r2SCAN run on SrMgAu₂Zn₂ (No. 164) finished: imaginary dielectric function ε_2 (interband only) at 0.5 eV = 47, imaginary dielectric function ε_2 (interband only) at 0.75 eV = 18, imaginary dielectric function ε_2 (interband only) at 1 eV = 15, imaginary dielectric function ε_2 (interband only) at 1.25 eV = 19, imaginary dielectric function ε_2 (interband only) at 1.5 eV = 18, imaginary dielectric function ε_2 (interband only) at 2 eV = 13
r2SCAN run on YCu₅Al₇ (No. 44) finished: imaginary dielectric function ε_2 (interband only) at 0.5 eV = 75, imaginary dielectric function ε_2 (interband only) at 0.75 eV = 45, imaginary dielectric function ε_2 (interband only) at 1 eV = 32, imaginary dielectric function ε_2 (interband only) at 1.25 eV = 29, imaginary dielectric function ε_2 (interband only) at 1.5 eV = 30, imaginary dielectric function ε_2 (interband only) at 2 eV = 34
r2SCAN run on AgGaAl₆ (No. 123) finished: imaginary dielectric function ε_2 (interband only) at 0.5 eV = 179, imaginary dielectric function ε_2 (interband only) at 0.75 eV = 103, imaginary dielectric function ε_2 (interband only) at 1 eV = 59, imaginary dielectric function ε_2 (interband only) at 1.25 eV = 47, imaginary dielectric function ε_2 (interband only) at 1.5 eV = 31, imaginary dielectric function ε_2 (interband only) at 2 eV = 16
r2SCAN run on BaSrGa₄ (No. 191) finished: imaginary dielectric function ε_2 (interband only) at 0.5 eV = 21, imaginary dielectric function ε_2 (interband only) at 0.75 eV = 20, imaginary dielectric function ε_2 (interband only) at 1 eV = 17, imaginary dielectric function ε_2 (interband only) at 1.25 eV = 20, imaginary dielectric function ε_2 (interband only) at 1.5 eV = 22, imaginary dielectric function ε_2 (interband only) at 2 eV = 8.0
r2SCAN run on SrMgAg₂ (No. 194) finished: imaginary dielectric function ε_2 (interband only) at 0.5 eV = 77, imaginary dielectric function ε_2 (interband only) at 0.75 eV = 43, imaginary dielectric function ε_2 (interband only) at 1 eV = 21, imaginary dielectric function ε_2 (interband only) at 1.25 eV = 11, imaginary dielectric function ε_2 (interband only) at 1.5 eV = 7.1, imaginary dielectric function ε_2 (interband only) at 2 eV = 4.9
r2SCAN run on La₃GaO (No. 123) finished: imaginary dielectric function ε_2 (interband only) at 0.5 eV = 69, imaginary dielectric function ε_2 (interband only) at 0.75 eV = 46, imaginary dielectric function ε_2 (interband only) at 1 eV = 34, imaginary dielectric function ε_2 (interband only) at 1.25 eV = 26, imaginary dielectric function ε_2 (interband only) at 1.5 eV = 22, imaginary dielectric function ε_2 (interband only) at 2 eV = 18
r2SCAN run on Sc₆MgTe₂ (No. 189) finished: imaginary dielectric function ε_2 (interband only) at 3 eV = 8.5, imaginary dielectric function ε_2 (interband only) at 5 eV = 9.7
r2SCAN run on Sr₃Pd₇Si₂ (No. 166) finished: imaginary dielectric function ε_2 (interband only) at 3 eV = 8.6, imaginary dielectric function ε_2 (interband only) at 5 eV = 4.8
r2SCAN run on YAg₂SnS₄ (No. 119) finished: imaginary dielectric function ε_2 (interband only) at 3 eV = 6.2, imaginary dielectric function ε_2 (interband only) at 5 eV = 7.6
r²SCAN+rVV10 run on BaAg₂SnSb₂ (No. 164) finished: imaginary dielectric function ε_2 (interband only) at 3 eV = 14, imaginary dielectric function ε_2 (interband only) at 5 eV = 5.3
r2SCAN run on CaRhPd (No. 74) finished: imaginary dielectric function ε_2 (interband only) at 0.5 eV = 64, imaginary dielectric function ε_2 (interband only) at 0.75 eV = 49, imaginary dielectric function ε_2 (interband only) at 1 eV = 49, imaginary dielectric function ε_2 (interband only) at 1.25 eV = 40, imaginary dielectric function ε_2 (interband only) at 1.5 eV = 30, imaginary dielectric function ε_2 (interband only) at 2 eV = 16
r2SCAN run on CaSc₂Pd₄Zn (No. 166) finished: imaginary dielectric function ε_2 (interband only) at 3 eV = 8.0, imaginary dielectric function ε_2 (interband only) at 5 eV = 8.4
r2SCAN run on LaMg₅Ge₂ (No. 71) finished: imaginary dielectric function ε_2 (interband only) at 0.5 eV = 56, imaginary dielectric function ε_2 (interband only) at 0.75 eV = 54, imaginary dielectric function ε_2 (interband only) at 1 eV = 37, imaginary dielectric function ε_2 (interband only) at 1.25 eV = 28, imaginary dielectric function ε_2 (interband only) at 1.5 eV = 26, imaginary dielectric function ε_2 (interband only) at 2 eV = 18
r²SCAN+rVV10 run on Pu₃Sb (No. 221) finished: imaginary dielectric function ε_2 (interband only) at 3 eV = 13, imaginary dielectric function ε_2 (interband only) at 5 eV = 8.4
r2SCAN run on Sc4Ir2In5 (P2/m) finished: imaginary dielectric function ε_2 (interband only) at 3 eV = 13, imaginary dielectric function ε_2 (interband only) at 5 eV = 8.5
r2SCAN run on ScNi (No. 62) finished: imaginary dielectric function ε_2 (interband only) at 3 eV = 14, imaginary dielectric function ε_2 (interband only) at 5 eV = 6.7
r²SCAN+rVV10 run on La₃RuTe₂ (No. 139) finished: imaginary dielectric function ε_2 (interband only) at 3 eV = 13, imaginary dielectric function ε_2 (interband only) at 5 eV = 10
r²SCAN+rVV10 run on KHg₂F₆ (No. 12) finished: imaginary dielectric function ε_2 (interband only) at 0.5 eV = 0.00, imaginary dielectric function ε_2 (interband only) at 0.75 eV = 0.00, imaginary dielectric function ε_2 (interband only) at 1 eV = 0.00, imaginary dielectric function ε_2 (interband only) at 1.25 eV = 0.00, imaginary dielectric function ε_2 (interband only) at 1.5 eV = 0.09, imaginary dielectric function ε_2 (interband only) at 2 eV = 0.31
r2SCAN run on Ca5Mg (P4/mmm) finished: imaginary dielectric function ε_2 (interband only) at 0.5 eV = 59, imaginary dielectric function ε_2 (interband only) at 0.75 eV = 31, imaginary dielectric function ε_2 (interband only) at 1 eV = 17, imaginary dielectric function ε_2 (interband only) at 1.25 eV = 9.6, imaginary dielectric function ε_2 (interband only) at 1.5 eV = 5.5, imaginary dielectric function ε_2 (interband only) at 2 eV = 3.7
r2SCAN run on Sc2Mg2Ti (I4/mmm) finished: imaginary dielectric function ε_2 (interband only) at 0.5 eV = 73, imaginary dielectric function ε_2 (interband only) at 0.75 eV = 47, imaginary dielectric function ε_2 (interband only) at 1 eV = 36, imaginary dielectric function ε_2 (interband only) at 1.25 eV = 38, imaginary dielectric function ε_2 (interband only) at 1.5 eV = 36, imaginary dielectric function ε_2 (interband only) at 2 eV = 22
r2SCAN run on Ba3RuO7 (P4/mbm) finished: imaginary dielectric function ε_2 (interband only) at 0.5 eV = 12, imaginary dielectric function ε_2 (interband only) at 0.75 eV = 9.1, imaginary dielectric function ε_2 (interband only) at 1 eV = 7.5, imaginary dielectric function ε_2 (interband only) at 1.25 eV = 9.3, imaginary dielectric function ε_2 (interband only) at 1.5 eV = 12, imaginary dielectric function ε_2 (interband only) at 2 eV = 5.7
r²SCAN+rVV10 run on RuSb4 (C2/c) finished: imaginary dielectric function ε_2 (interband only) at 3 eV = 24, imaginary dielectric function ε_2 (interband only) at 5 eV = 11
r2SCAN run on Y₂IrGa₈ (No. 123) finished: imaginary dielectric function ε_2 (interband only) at 3 eV = 16, imaginary dielectric function ε_2 (interband only) at 5 eV = 8.2
r2SCAN run on BaCaRh₄ (No. 216) finished: imaginary dielectric function ε_2 (interband only) at 0.5 eV = 71, imaginary dielectric function ε_2 (interband only) at 0.75 eV = 63, imaginary dielectric function ε_2 (interband only) at 1 eV = 47, imaginary dielectric function ε_2 (interband only) at 1.25 eV = 31, imaginary dielectric function ε_2 (interband only) at 1.5 eV = 31, imaginary dielectric function ε_2 (interband only) at 2 eV = 18